First-principles data

CoSn2 [I4/mcm], Na atom occupying a Co lattice site, 1 out of 8 by LDA => density of states within about 0.4 eV of the Fermi energy 0.591 states/eV per atom
interstitial Cl atom at the Si0.75Ge0.25-on-Si(001) interface, 1.69×10¹⁴ per cm² by r²SCAN (remark: the alloy is an ordered stand-in) => interstitial energy in the silicon interior with respect to the main interface site 0.06 eV, interstitial site energy at the interface, referenced to the main interface site 0.00 eV, energy of an interstitial in bulk Si0.75Ge0.25 relative to the main interface site -0.01 eV
ZrNi3 on α-Ga2O3(0001) by r2SCAN with HSE06 band edges (remark: this method failed its lab check) => n-type Schottky barrier 0.06 eV, p-type Schottky barrier 4.56 eV
NiPdSi [P4/nmm, no. 129] by r²SCAN => B0 201 GPa
LaCe3Pt16In4 [P-43m, no. 215] by PBEsol => theoretical band gap 0.00 eV
Ag5In2 [C2/c, no. 15] by r²SCAN => formation energy per atom -0.02 eV per atom
NbMoB2 [Pmc21, no. 26] by r²SCAN => formation energy per atom -0.68 eV per atom
BiSc4Si2O4 [I4/mmm, no. 139] by r²SCAN => B0 96 GPa
SrAg9Al2 [I41/amd, no. 141] by r²SCAN => hyperbolic window width 0.00 eV, average interband ε₂ between 800 and 2500 nm 59
half-Heusler TmAuSn by r²SCAN => B0 95 GPa
MgCoSb2 [Pnma, no. 62] by r2SCAN+rVV10 => volume 20.2 Å³/atom
Mg2Pt [I4/mcm] by r²SCAN => unscreened intraband plasma energy 4.86 eV, lowest unscreened intraband plasma energy over electric-field directions 3.90 eV, lowest volume plasmon energy Ep 8.34 eV, quasi-static Q_LSPR (−ε1/ε2) at 633 nm 0.93, solar energy absorption of an opaque layer 30 %
C6H14Cl2FeNO5 [P-1, no. 2] by r2SCAN+rVV10 => magnetic moment per atom 0.00 Bohr magnetons per atom
BaY4Al5 [P4/mmm, no. 123] by r²SCAN => unscreened intraband plasma energy 3.33 eV, lowest unscreened intraband plasma energy over electric-field directions 1.98 eV, lowest volume plasmon energy Ep 12.33 eV, quasi-static Q_LSPR (−ε1/ε2) at 633 nm 0.09, solar energy absorption of an opaque layer 42 %, light transmittance τv of a 10 nm layer 19 %
CsCd13 [Fm-3c, no. 226] by r²SCAN => volume 24.2 Å³/atom
Sr2SnGe2 [P4/mbm, no. 127], 119Sn Mössbauer spectrum by r²SCAN => δ(Sn) relative to CaSnO3 or SnO2 2.42 mm/s, electric quadrupole splitting at the tin nucleus 1.79 mm/s, tin electric field gradient (Vzz) -21.6 ×10²¹ V/m², ηQ(Sn) 0.00